Cmcm ZrSi2(010)/Fm-3m BaF2(111) was studied in r2SCAN+rVV10, where its shortest distance across equals 2.13 Å and its interface dipole equals 2.17 eV.
Within r2SCAN+rVV10, LiAg2UCl8 in P2/m is found to have a sizes of spin moments (with spin-orbit coupling, U) of 1.04 μB.
Rb2CeBr4Cl2 in C2/m was studied in r2SCAN+rVV10, where its field gradient Vzz (Br) equals 7.67 ×10²¹ V/m², its field gradient's asymmetry (Br) equals 0.48, its quadrupole coupling size (Br) equals 57.3 MHz, its highest NQR line (Br) equals 29.7 MHz, its field gradient Vzz (Cl) equals 3.33 ×10²¹ V/m² and its field gradient's asymmetry (Cl) equals 0.70.
Sr2FeRhO6 in Fm-3m was studied in r2SCAN+U, where its states at the Fermi level equals 0.26 per eV per atom.
LaPd2Cd in R-3m was studied in optB86b-vdW, where its density of states within about 0.2 eV of the Fermi level equals 0.533 states/eV per atom and its mean Fermi velocity equals 4.960 10⁵ m/s.
Within PBE0, a Mg–P defect pair (Mg_Si–P_Si) in alpha-quartz SiO2 (remark: the host may rearrange around Mg_Si–P_Si(+1); the host may rearrange around Mg_Si(0)) is found to have a binding energy (positive if they attract) (Mg_Si(0) + P_Si(+1) → Mg_Si–P_Si(+1)) of 1.06 eV.
Within r2SCAN with spin–orbit coupling, hole-type charge carriers in TmIr3B2 in P6/mmm (remark: The undoped crystal's own electrons and holes change the coefficient by 10 μV/K or more up to 10²¹ per cm³ at 300 K, up to 10²¹ at 600 K and up to 10²¹ at 900 K, and the second set's often at heavier doping and lower temperature too. Those values, of which some even have their sign reversed, hang on the overlap, and on giving electrons and holes the same relaxation time. r2SCAN can close a real gap. In the DFT code and without spin-orbit coupling, HSE06 gives these bands no gap) is found to have a Seebeck coefficient at 600 K (doping 1e+18 per cm³) of -21 μV/K, a Seebeck coefficient at 600 K (doping 1e+19 per cm³) of -21 μV/K, a Seebeck coefficient at 600 K (doping 1e+20 per cm³) of -21 μV/K and a Seebeck coefficient at 600 K (doping 1e+21 per cm³) of -20 μV/K.
BaSrGa3 in Cmcm was studied in DFT-r2SCAN, where its elastic constant (C11) equals 52.5 GPa, its elastic constant (C12) equals 25.3 GPa, its elastic constant (C13) equals 15.9 GPa, its elastic constant (C22) equals 35.5 GPa, its elastic constant (C23) equals 12.1 GPa and its elastic constant (C33) equals 80.3 GPa.
Within DFT-r2SCAN, YMg3Cu in I4mm is found to have a states at the Fermi level per eV per atom of its element (Y 4d) of 1.44 and a states at the Fermi level per eV per atom of its element (Cu 3d) of 0.096.
Within DFT-r2SCAN, CuZnPtO4 in Imma (remark: without LO-TO splitting) is found to have a highest zone-center phonon of 642 cm⁻¹.
Within DFT-r2SCAN, TbAl2Ge2 in P-3m1 is found to have a plasma frequency of 4.87 eV, a rms Fermi velocity of 8.25 ×10⁵ m/s, a resistivity times mean free path of 18.0 ×10⁻¹⁶ Ω m², a lowest plasma frequency of 1.89 eV, a highest plasma frequency of 5.82 eV and a resistivity times mean free path along best axis of 12.9 ×10⁻¹⁶ Ω m².
SmPdTl in P-62m was studied in DFT-r2SCAN, where its formation energy equals -0.74 eV per atom.
Cs3TeO4F in P-43m was studied in r2SCAN+rVV10, where its calculated least direct gap with spin-orbit coupling equals 3.75 eV.
Within BEEF-vdW, ordered V2In0.5Ga0.5C in P-6m2 is found to have a density of states within about 0.2 eV of the Fermi level of 0.637 states/eV per atom.
Within DFT-r2SCAN, Fe14CoAl in R3m is found to have a bulk modulus of 174 GPa.
Ni2Pd4Cu in P1 was studied in DFT-r2SCAN, where its volume equals 13.4 Å³ per atom.
Within DFT-r2SCAN, VMo5Al2 in P-4m2 is found to have a phonon-limited resistivity at 300 K of 28.3 μΩ cm.
Na2BiInS4 in P2/m was studied in DFT-r2SCAN, where its nearest neighbours (In–S) equals 2.67 Å, its nearest neighbours (Bi–S) equals 2.81 Å and its nearest neighbours (Na–S) equals 2.85 Å.
Within DFT-r2SCAN, NH4Zr2(PO4)3 in R3c is found to have a nearest neighbours (N–H) of 1.02 Å, a nearest neighbours (P–O) of 1.53 Å and a nearest neighbours (Zr–O) of 2.07 Å.
Within DFT-r2SCAN, Mn2Al3Si2 in Cm is found to have a plasma frequency of 1.68 eV, a rms Fermi velocity of 2.32 ×10⁵ m/s, a resistivity times mean free path of 43.0 ×10⁻¹⁶ Ω m², a lowest plasma frequency of 1.17 eV, a highest plasma frequency of 2.21 eV and a resistivity times mean free path along best axis of 27.6 ×10⁻¹⁶ Ω m².
TiTaZn4 in F-43m was studied in DFT-r2SCAN, where its states at the Fermi level equals 0.50 per eV per atom.
Within DFT-r2SCAN, Mn3GeC in Pm-3m is found to have a unscreened plasma energy of free electrons of 2.80 eV, a lowest plasmon of 16.73 eV, a sunlight absorbed by an opaque piece of 43 %, a daylight through a 10 nm film of 23 % and a mean interband ε2 from 800 to 2500 nm of 42.
Within DFT-r2SCAN, Y2WIr3 in P63/mmc is found to have an elastic constant (C11) of 336 GPa, an elastic constant (C12) of 119 GPa, an elastic constant (C13) of 140 GPa, an elastic constant (C33) of 362 GPa and an elastic constant (C44) of 55.1 GPa.
Within DFT-r2SCAN, SrCoGa2 in Cmcm is found to have a field gradient Vzz (Sr) of 5.87 ×10²¹ V/m², a field gradient's asymmetry (Sr) of 1, a quadrupole coupling size (Sr) of 43.3 MHz, a highest NQR line (Sr) of 6.60 MHz, a field gradient Vzz (Co) of -2.77 ×10²¹ V/m² and a field gradient's asymmetry (Co) of 0.15.